Q: What does optB88-vdW give for orthorhombic GaB2Sb3 (space group Imm2, No. 44)?
A: The theoretical direct gap E_g,dir is 0.692 eV.

Task: estimate the HSE06 with spin–orbit coupling result for electron carriers in orthorhombic SrLu2O4 (space group Cmcm, No. 63).
Answer: Seebeck coefficient at room temperature and a carrier concentration of 1e+18 cm⁻³ -443 μV/K, Seebeck coefficient at room temperature and a carrier concentration of 1e+19 cm⁻³ -250 μV/K, Seebeck coefficient at room temperature and a carrier concentration of 1e+20 cm⁻³ -90 μV/K and Seebeck coefficient at room temperature and a carrier concentration of 1e+21 cm⁻³ -21 μV/K

Q: What does HISS give for ZrNi6Al (space group P4/mmm)?
A: The volume is 11.7 Å3/atom.

Q: What does r²SCAN+rVV10 give for monoclinic PHSF2 (space group P21/c, No. 14)?
A: The elastic constant C11 is 19.7 GPa, the elastic constant C12 is 7.4 GPa, the elastic constant C13 is 7.6 GPa, the elastic constant C22 is 19.2 GPa, the elastic constant C23 is 2.6 GPa and the elastic constant C33 is 17.7 GPa.

Q: What does TPSS give for monoclinic NaP3O8 (space group C2/m, No. 12)?
A: The CBM effective mass is 0.70 mₑ.

Task: estimate the r²SCAN result for trigonal Hf2Ti4CN5 (space group P3m1, No. 156).
Answer: a 3.088 angstrom, cell length c 15.03 angstrom, calculated density 8.433 g cm⁻³ and average nearest-neighbor distance 2.165 angstrom

Q: What does r²SCAN+rVV10 give for rhombohedral PdAu4Bi10 (space group R-3m, No. 166)?
A: The G-modulus is 9.3 GPa, the E-modulus is 26.9 GPa, the Poisson ratio is 0.44, the calculated density is 11.8 g cm⁻³, the bulk modulus is 78.1 GPa and the universal anisotropy is 4.6.

Task: estimate the PBEsol+DMFT result for tetragonal RuSi2 (space group P4/mmm, No. 123).
Answer: max. long-lived d moment (PM state) 0.050 Bohr magnetons, instantaneous d-shell moment (maximum over sites) 1.394 Bohr magnetons and QP mass enhancement 1.078

Task: estimate the r²SCAN result for trigonal ordered Cd0.2Zn0.8Se (space group P3m1, No. 156).
Answer: linear pressure coefficient of E_g 33.4 meV/GPa, theoretical bandgap volume deformation potential α_V -2.04 eV, theoretical direct band gap deformation potential ∂E_g,dir/∂ln V -2.04 eV and bulk modulus 60.9 GPa

Q: What does r²SCAN shifted to the HSE06 gap give for rhombohedral AmHf(BO3)2 (space group R-3c, No. 167)?
A: The theoretical excess of the optical onset over the energy gap is 0.30 eV, the threshold energy for direct absorption of 10 per micrometer is 2.93 eV, the coefficient of direct absorption for 589 nm light is 0.00 per μm and the photovoltaic efficiency limit of a 0.5 μm film from direct optical transitions is 7.6 %.

Task: estimate the r²SCAN result for tetragonal Sc2NbPd9 (space group P4/mmm, No. 123).
Answer: interband part of Im ε(ω) at a photon energy of 0.5 eV 8.5, interband part of Im ε(ω) at a photon energy of 0.75 eV 7.1, interband part of Im ε(ω) at a photon energy of 1 eV 14, interband part of Im ε(ω) at a photon energy of 1.25 eV 22, interband part of Im ε(ω) at a photon energy of 1.5 eV 38 and interband part of Im ε(ω) at a photon energy of 2 eV 34

Task: estimate the r²SCAN+rVV10 result for cubic CuZr4Te8 (space group F-43m, No. 216).
Answer: theoretical band gap E_g 0.00 eV

Q: What does GGA-PBEsol give for neutral Li at an interstitial site (Li_i) in t-Te (supercell size: 27 atoms)?
A: The maximum host-atom displacement is 0.207 angstrom.

Q: What does r²SCAN give for orthorhombic Li2AgPtF8 (space group Cmmm, No. 65)?
A: The volume is 12.0 Å3/atom.

Task: estimate the r²SCAN+rVV10 result for monoclinic CsEuVS4 (space group P21/m, No. 11).
Answer: mean energy of the filled vanadium 3d states measured from the valence band edge -3.69 eV, 3p orbital population per S atom (occupied states) 4.6 and mean energy of the filled sulfur 3p states measured from the valence band edge -3.27 eV

Q: What does r²SCAN+D3 give for cubic BAs (space group F-43m)?
A: The E_f is -0.12 eV atom⁻¹.

Task: estimate the r²SCAN+rVV10 result for monoclinic Cs2Ag2Ni(SCN)6·2H2O (space group P21/c, No. 14).
Answer: electric field gradient V_zz at Ni 4.42 ×10²¹ V/m², EFG asymmetry parameter η at the Ni site 0.22, Ni quadrupolar coupling magnitude 17.3 MHz, highest-frequency Ni NQR line 8.72 MHz, electric field gradient V_zz at O -12.8 ×10²¹ V/m² and EFG asymmetry parameter η at the O site 0.77

Q: What does HSE give for trigonal Al6Sb4O15 (space group P3, No. 143)?
A: The theoretical direct gap E_g^dir is 5.00 eV.

Task: estimate the r²SCAN+rVV10 result for the 121Sb nuclear gamma resonance (NGR) spectrum of monoclinic Ba3SbP (space group P21/c, No. 14).
Answer: antimony isomer shift referenced to InSb 1.12 mm/s, eQV_zz(Sb) 1.58 mm/s, electric field gradient V_zz at Sb -3.61 ×10²¹ V/m² and EFG asymmetry parameter η at the Sb site 0.70

Task: estimate the GGA-PBEsol result for cubic Ti2Ni6B (space group Fm-3m, No. 225).
Answer: volume 11.0 Å3/atom

Q: What does r²SCAN+U, averaged at 300 K give for double perovskite Tl2NiMnO6?
A: The average hole effective mass is 1.53 mₑ.

Q: What does r²SCAN+rVV10 give for cuprite Cu2O(110)/tetragonal XeIF7(112)?
A: The shortest interatomic distance across the interface is 1.88 angstrom.

Task: estimate the r²SCAN result for cubic InRh5S8 (space group F-43m, No. 216).
Answer: 5s orbital population per In atom (occupied states) 1.0, centroid of the occupied In 5s PDOS (E_F = 0) -7.20 eV, 5p orbital population per In atom (occupied states) 1.6, 4d orbital population per Rh atom (occupied states) 7.9, centroid of the occupied Rh 4d PDOS (E_F = 0) -2.82 eV and 3p orbital population per S atom (occupied states) 4.4

Task: estimate the r²SCAN+U result for a randomly substituted solid solution of Ni0.938Sn0.062O (space group Fm-3m, No. 225).
Answer: E_f -1.15 eV atom⁻¹

Task: estimate the r²SCAN+rVV10 result for a-Ge–Sb–Se (47 at.% Ge, 19 at.% Sb and 34 at.% Se) (remark: a learned potential made the glass; this method failed its lab check; its conductivities tend to be low).
Answer: thermal conductivity (Allen-Feldman, 600 K) 0.194 W/m-K

Q: What does r²SCAN give for rhombohedral Ag3Sc3TiSe8 (space group R-3m, No. 166)?
A: The ν of the strongest IR band is 176 cm^-1, the maximum IR mode intensity is 2993 km/mol, the combined IR intensity of all vibrational modes is 8449 km/mol and the ω_LO,max is 288 cm^-1.

Q: What does r²SCAN+rVV10 give for ML HfS2 contacted by TiN(100)?
A: The unrelaxed work of separation W_sep is 0.944 J/m2, the sheet-to-surface distance is 2.79 angstrom, the contact work function is 2.88 eV and the vacuum level (VL) shift due to the added sheet is 2.15 eV.

Q: What does GGA-PBEsol give for Au5Zn (space group P-62m)?
A: The E_f is -0.08 eV atom⁻¹.

Q: What does SG4 give for TiGeO4 (space group I-4m2)?
A: The volume is 11.0 Å3/atom.

Q: What does r²SCAN give for tetragonal PmAsO4 (space group I41/amd, No. 141)?
A: The O quadrupolar coupling magnitude is 7.87 MHz and the highest-frequency O NQR line is 2.36 MHz.

Q: What does r²SCANh give for tetragonal ScAsO4 (space group I41/a, No. 88)?
A: The theoretical band gap E_g is 5.35 eV.

Q: What does r²SCAN give for monoclinic KAu(IO3)4 (space group C2, No. 5) (300 K)?
A: The a-axis lattice thermal conductivity is 0.95 W/m-K, the lattice contribution to the b-axis thermal conductivity is 0.52 W/m-K and the lattice thermal conductivity κ_l in the c direction is 0.96 W/m-K.